Calculated properties

Within DD-PBE0, NaHCl2 (space group Pnnm, no. 58) (+3% [010] uniaxial strain) is found to have a calculated minimum direct energy gap of 8.775 eV.

A (010)-oriented surface of CdMg2S2Se (space group Cmc21, no. 36) (10.7 Å thick film) was studied in HISS, where its calculated minimum direct energy gap equals 3.813 eV.

Within HSE06 hybrid DFT, Cd3Mg3Se2Te4 (space group P3m1, no. 156) is found to have a calculated minimum direct energy gap of 1.760 eV.

GaSc3La2N6 (space group Pm, no. 6) (same cell size and shape as Y2Sc3GaN6) was studied in GW (G₀W₀@r2SCAN), where its calculated minimum direct energy gap equals 0.387 eV.